Computed values

r²SCAN run on orthorhombic AlAu2Sr (space group Pnma, orthorhombic) finished: nearest neighbours (Au–Al) = 2.62 Å, nearest neighbours (Sr–Au) = 3.14 Å
r²SCAN+rVV10 run on Im-3m Cs(110) on I-42d CuAlSe2(101) (remark: this method failed a lab check: work of separation) finished: work of separation = 1.06 J/m²
r²SCAN run on tetragonal La8Ge5P (space group I-4, tetragonal) finished: band centre from the Fermi level (filled shells, Ge 4p) = -1.62 eV, electrons per atom (filled shells, P 3p) = 3.8, band centre from the Fermi level (filled shells, P 3p) = -2.83 eV
r²SCAN+U run on triclinic CaZnFeAs2O10 (space group P-1, triclinic), (112) surface plane, a half layer of Ca termination above O finished: moment within spheres of topmost atoms (O) = 0.06 μB, moment within spheres of topmost atoms (Fe) = 3.13 μB
HSE run on orthorhombic Bi2WO6 (bismuth tungsten oxide) (space group Aea2, orthorhombic) finished: computed least direct gap = 3.55 eV, density = 9.12 g/cm³, energy above competing phases = -37 meV/atom [experiment: Bi2WO6 (Pca21): density = 9.5 g/cm³]
r²SCAN run on tetragonal RhGaMgO4 (space group P4122, tetragonal) finished: energy above hull = 0.0 meV/atom, cohesive energy = 5.01 eV/atom, density = 5.92 g/cm³
r²SCAN+rVV10 run on RbNpH2Br8 (space group P-1) finished: net magnetic moment = 0.00 μB per atom
r²SCAN run on orthorhombic AlIr2Y2 (space group Immm, orthorhombic) finished: colour CIELAB (L*) = 72, colour CIELAB (a*) = 6, colour CIELAB (b*) = 3, colour CIELAB (C*) = 6